Computed values

Within DFT (r2SCAN), Al1 Mo1 Ti1 V1 (F4̄3m) is found to have a DOS at the Fermi level of 0.37 per eV per atom. Within mBEEF, Mg2 N3 Ta1 (C2/c) is found to have a hole effective mass (harmonic mean over directions) of 0.607 mₑ. δ-K₃AlF₆ was studied in DFT (r2SCAN), where its Pugh's ratio B/G equals 3.34, its longitudinal sound velocity equals 4.85 km s⁻¹, its transverse sound velocity equals 2.24 km s⁻¹, its average sound velocity equals 2.53 km s⁻¹, its characteristic Debye temperature Θ equals 301 K and its minimum lattice thermal conductivity κ_min equals 0.83 W/m·K. Fe2 Li1 O10 P3 (P2₁/m) was studied in hybrid DFT (HSE06), where its highest Fe on-site moment magnitude within atom-centered spheres equals 3.49 μ_B.